DFT results

crystal & symmetry & theory & result \\
\hline
In3Al3AsP2Bi3 & Cm, No. 8 & PET-OMat-S+D3(BJ) (machine-learned potential) & conventional cell volume (24 atoms) 700.5 Å³; volume per atom 29.19 Å³ \\
Nb2K3AsSe11 & Cc, No. 9 & revTPSS & cell volume V 1947 Å³; number of formula units Z 4 \\
Al4As3P & P-43m, No. 215 & PBE & cell volume 183.1 Å³; number of formula units Z 1 \\
Ba-Pt-Hg-In compound BaPtHgIn2 & I4mm, No. 107 & r2SCAN+rVV10 & conventional cell volume (10 atoms) 260.9 Å³ \\
β-cristobalite SiO2 & I-42d & TPSS & conventional cell volume 191.5 Å³; number of formula units Z 4; volume per atom 15.96 Å³ \\
Sr7MgTa32O88 (strontium magnesium tantalum oxide) & P312, No. 149 & r2SCAN & unit cell volume (Z = 1) 1668 Å³ \\
Mg2ZrTiO6 (magnesium zirconium titanium oxide) & P4/mmm, No. 123 & revTPSS & unit cell volume 126.1 Å³; number of formula units Z 1; volume per atom 12.61 Å³ \\
CdZnS2 (cadmium zinc sulfide) & P3m1, No. 156 & PBEsol & unit-cell volume 87.70 Å³; number of formula units Z 1 \\